At the r2SCAN level, the Ba 3d core level of 4H-BaRuO3 (space group P63/mmc) (reference: barium, in space group 229) shows a core-level binding energy referenced to the Fermi level of 779.46 eV, a core-level shift of -1.04 eV, an initial-state shift of -2.44 eV and a screening contribution to the core-level shift of 1.40 eV.
According to r2SCAN, the Au 4f photoelectron line of PtAuTe<sub>3</sub> (space group No. 11) (reference: gold, in space group 225) has a core-level binding energy referenced to the Fermi level of 83.82 eV, a core-level shift of -0.18 eV, an initial-state shift of -0.26 eV and a screening contribution to the core-level shift of 0.08 eV.
According to r2SCAN, the Co 2p photoelectron line of Y<sub>5</sub>Co<sub>5</sub>Ga (space group No. 63) (reference: CoTe2, in space group 164) has a core-level binding energy referenced to the Fermi level of 778.20 eV, a core-level shift of 0.14 eV, an initial-state shift of 0.50 eV and a screening contribution to the core-level shift of -0.36 eV.
According to r2SCAN, the O 1s photoelectron line of Bi<sub>2</sub>Ru<sub>2</sub>O<sub>7</sub> (space group No. 227) (reference: IrO2, in space group 136) has a core-level binding energy referenced to the Fermi level of 529.30 eV, a core-level shift of -0.70 eV, an initial-state shift of -0.78 eV and a screening contribution to the core-level shift of 0.09 eV.